Formula & Space group & Functional & Result \\
\hline
rhombohedral Pb3Hg2S4Te & R3m, #160 & PET-MAD-S 1.6 (machine-learned potential) & cell volume (hexagonal axes, 30 atoms) 778.6 Å³ \\
orthorhombic Fe-Pt-Ni compound FePt2Ni & Pmmm, #47 & PBEsol & unit-cell volume (4 atoms) 52.44 Å³ \\
Cd3ZnTe4 & R3m & r2SCAN & volume of the unit cell (hexagonal axes) 805.3 Å³; number of formula units Z 3; volume per atom 33.55 Å³ \\
YTaSe6 & Pm & PBE+D3(BJ) & volume of the unit cell 182.4 Å³; number of formula units Z 1; volume per atom 22.80 Å³ \\